Computed values

r2SCAN meta-GGA gives BaPdSn2 (space group Cmcm) a field gradient Vzz (Ba) of 3.55 ×10²¹ V/m², a field gradient's asymmetry (Ba) of 0.57, a quadrupole coupling size (Ba) of 20.3 MHz, a highest NQR line (Ba) of 10.7 MHz, a field gradient Vzz (Pd) of -2.60 ×10²¹ V/m² and a field gradient's asymmetry (Pd) of 0.59.
r2SCAN+rVV10 predicts that monolayer WSe2 on Nb(110) has a unrelaxed work of separation of 1.388 J/m², a spacing of 2.445 Å, a work function of the contact of 4.618 eV and a change of vacuum level on adding the sheet of -0.438 eV.
GGA-PBEsol predicts that CaIn₂Mg (space group Fm-3m, No. 225) has an energy of formation of -0.35 eV/atom.
r2SCAN+U predicts that high-pressure delta-O₅V₂ has a net moment of 0.00 μB/atom.
PBEsol, at the ground state's structure gives NaLiCa2Lu2Si2O8F4 (space group P21) an estimated depth of Ce³⁺'s 5d level below the conduction band of 0.80 eV.
r2SCAN meta-GGA gives Al₇O₁₂Sc (space group Pc, No. 7) a shear modulus of 142 GPa and a Young's modulus of 356 GPa.
r2SCAN meta-GGA predicts that IrRh₅Zr₄ (space group C2/m, No. 12) has a states at the Fermi level of 0.40 per eV per atom.
r2SCAN meta-GGA predicts that CaMg5P4 (space group P-3m1) has a shear modulus of 36.6 GPa, a Young's modulus of 92.0 GPa, a Poisson ratio of 0.26, a density of 2.31 g/cm³, a hydrostatic bulk modulus of 63.0 GPa and a universal anisotropy index of 0.66.
HSE06 hybrid DFT gives KNi₂Te₂ (space group Fmmm, No. 69) (remark: doubtful: it relaxed to a cell whose proportions differ from the given one's by over 8%) a computed band gap of 0.00 eV.
r2SCAN meta-GGA predicts that Cu₄LaPd (space group P-6m2, No. 187) has a states at the Fermi level per eV per atom of its element (La 5d) of 0.86, a states at the Fermi level per eV per atom of its element (La 4f) of 0.054, a states at the Fermi level per eV per atom of its element (Pd 4d) of 0.19 and a states at the Fermi level per eV per atom of its element (Cu 3d) of 0.12.
r2SCAN+rVV10 predicts that amorphous 37.9Bi₂O₃-62.1TeO₂ (mol%) (remark: a learned potential made the glass) has a harmonic heat capacity (100 K) of 0.152 J/(g K), a harmonic heat capacity (150 K) of 0.200 J/(g K), a harmonic heat capacity (200 K) of 0.235 J/(g K), a harmonic heat capacity (250 K) of 0.260 J/(g K), a harmonic heat capacity (300 K) of 0.278 J/(g K) and a harmonic heat capacity (400 K) of 0.300 J/(g K).
r2SCAN meta-GGA predicts that BaCs₄F₆ (space group R-3c, No. 167) has a mean Bader basin volume (Cs) of 36.5 Å³, a mean Bader basin volume (Ba) of 22.9 Å³ and a mean Bader basin volume (F) of 18.5 Å³.
r2SCAN+rVV10 predicts that the MoN (10-10)/HoS (100) interface has a shortest distance across of 2.35 Å and a contact potential of 2.49 eV.
r2SCAN+rVV10 and r2SCAN predicts that Ba3Al2S6 (space group C2/c) has an electron Frohlich coupling of 3.72, an electron polaron binding of 109 meV, an electron polaron mass of 3.8 m_e, a hole Frohlich coupling of 3.71, a hole polaron binding of 109 meV and a mean longitudinal polar phonon of 28 meV.
r2SCAN+rVV10 with HSE06 band edges gives NbRh₃ (110)/Cu₂GeSe₃ (010) (remark: this method failed a lab check: a barrier's change between two metals on one substrate) an electron barrier of 0.124 eV and a hole barrier of 0.359 eV.
r2SCAN meta-GGA gives B₆TaV₂ (space group P6/mmm, No. 191) a volume of 8.3 Å³/atom.
HSE06 hybrid DFT gives Ba3TaNb4O15 (space group P4/mbm) a computed band gap of 0.00 eV.
r2SCAN meta-GGA gives HfO₆Si₂ (space group C2/c, No. 15) (at 300 kelvin) a lattice thermal conductivity within one 100 nm grain (a) of 5.3 W/(m K), a lattice thermal conductivity within one 100 nm grain (b) of 5.3 W/(m K) and a lattice thermal conductivity within one 100 nm grain (c) of 10 W/(m K).
r2SCAN+rVV10 shifted to the HSE06 gap gives Bi₂InK₃ (space group Ibam, No. 72) a refractive index at long wavelengths of 3.11, an electronic permittivity of 9.69, a refractive index at 589 nm of 3.44, a birefringence at long wavelengths of 0.196, a birefringence at 589 nm of 1.030 and an onset of direct absorption at 1 per μm of 0.80 eV.
r2SCAN+SOC predicts that CoCr2Te4 (space group C2/m) has a spin magnetisation of 0.54 T.
HSE06+SOC predicts that conduction electrons in AsRuSb (space group Pmn2₁, No. 31) has a Seebeck coefficient at 600 K (doping 1e+18 per cm³) of -580 μV/K, a Seebeck coefficient at 600 K (doping 1e+19 per cm³) of -396 μV/K, a Seebeck coefficient at 600 K (doping 1e+20 per cm³) of -211 μV/K and a Seebeck coefficient at 600 K (doping 1e+21 per cm³) of -74 μV/K.
r2SCAN meta-GGA gives La3Mg2Pt3In (space group Amm2) a shear modulus of 28.8 GPa, a Young's modulus of 77.4 GPa, a Poisson ratio of 0.34, a density of 9.06 g/cm³, a hydrostatic bulk modulus of 80.3 GPa and a universal anisotropy index of 0.28.
r2SCAN meta-GGA predicts that phenakite (Be₂O₄Si) (temperature: 300) has a lattice thermal conductivity along c at 300 K by the Boltzmann equation in r2SCAN of 81.01 W/(m K) and a ratio of the lattice thermal conductivity to the linear expansion at 300 K in r2SCAN of 19.57 MW/m.
HSE06 hybrid DFT predicts that FeNiP₆ (space group C2/m, No. 12) has a computed band gap of 0.00 eV.
HSE06 hybrid DFT gives C₂HfN₂V₃ (space group P3m1, No. 156) (fixed HfTa₃C₂N₂ cell) a net moment of 0.60 μB/atom.
r2SCAN meta-GGA gives RhSi₃Y₂ (space group P6₃/mmc, No. 194) a resistivity times mean free path along worst axis of 33.9 ×10⁻¹⁶ Ω m².
r2SCAN meta-GGA gives YTiSbO6 (space group P-31c) an elastic constant (C11) of 305 GPa, an elastic constant (C12) of 142 GPa, an elastic constant (C13) of 107 GPa, an elastic constant (C33) of 190 GPa, an elastic constant (C44) of 81.6 GPa and an elastic constant (C15) of 24.1 GPa.
r2SCAN meta-GGA gives As₂EuRu₂ (space group I4/mmm, No. 139) a quadrupole coupling size (Ru) of 28.2 MHz, a highest NQR line (Ru) of 8.45 MHz, a field gradient Vzz (As) of 6.62 ×10²¹ V/m², a field gradient's asymmetry (As) of 0.00, a quadrupole coupling size (As) of 49.8 MHz and a highest NQR line (As) of 24.9 MHz.
r2SCAN meta-GGA gives NdPd2O4 (space group I41/a) a field gradient Vzz (O) of -9.60 ×10²¹ V/m², a field gradient's asymmetry (O) of 0.63, a quadrupole coupling size (O) of 5.94 MHz and a highest NQR line (O) of 1.67 MHz.
r2SCAN+rVV10 gives a neutral Bi vacancy defect in BiLa₂Ni (space group Pnma, No. 62) (μ_Bi at the Bi-rich limit) a unrelaxed formation energy of 3.72 eV and a change of net moment of 0.2 μB.
r2SCAN meta-GGA predicts that BiO₄P (space group P2₁3, No. 198) has an energy of formation of -2.07 eV/atom. In the lab, BiO4P (monoclinic, P21/c) shows a formation enthalpy of -1173 kJ/mol, or -2.026 eV/atom.
AM05 gives Be₂Cd₃S₃Se₂ (space group R3m, No. 160) (remark: doubtful: it includes the strain energy of another functional's geometry) an energy of formation of -0.55 eV/atom.